r2SCAN predicts that the (010) surface of NaNpO2(CO3) in Pmn21 (ending in NaO2 over O) has a surface energy per unit area of 0.58 J/m².
r2SCAN gives monoclinic Al1 Ga1 H2 Nb2 Ti4 in No. 5 a net magnetic moment μ of 0.00 Bohr magnetons per atom.
r2SCAN with HSE06 band edges gives a missing tungsten atom (VW) in hexagonal O22 Sn5 W8 in No. 176 (site 12i at 0.06 0.22 0.56) (remark: further charges may be stable) a spectral width of the emission at T = 300 K (h⁺ capture, initial q = -1) of 0.43 eV.
r2SCAN predicts that orthorhombic Al1 B1 Fe1 in No. 51 has a volumetric mass density of 5.34 g cm⁻³.
r2SCAN gives tetragonal Cu1 Mn1 O1 Se1 in No. 129 a compression modulus of 50 GPa.
r2SCAN predicts that Sr2RhO4 in I41/acd has an electric field gradient V_zz at Sr of 5.76 ×10²¹ V/m², an electric field gradient asymmetry η at the strontium nucleus of 0.91, a Sr quadrupolar coupling constant C_Q (absolute value) of 42.5 MHz, a Sr NQR frequency ν_NQR (highest line) of 6.58 MHz, an electric field gradient V_zz at Rh of 4.98 ×10²¹ V/m² and an electric field gradient asymmetry η at the rhodium nucleus of 0.02.
r2SCAN predicts that YPd9In2 in P4/mmm has a reflectance at a wavelength of 450 nm of 57 %, a reflectance at a wavelength of 550 nm of 60 %, a reflectance at a wavelength of 633 nm of 56 % and a reflectance at a wavelength of 650 nm of 56 %.
r2SCAN predicts that tetragonal Rh1 Ta1 in No. 123 has a bare intraband plasma frequency ħω_p of 7.49 eV, a minimum unscreened ħω_p over polarizations of 7.43 eV, a ħω of the lowest plasmon of 10.24 eV, a solar absorptivity of the opaque material of 36 %, a daylight transmittance of a 10 nm film of 15 % and a width of the hyperbolic frequency range of 0.00 eV.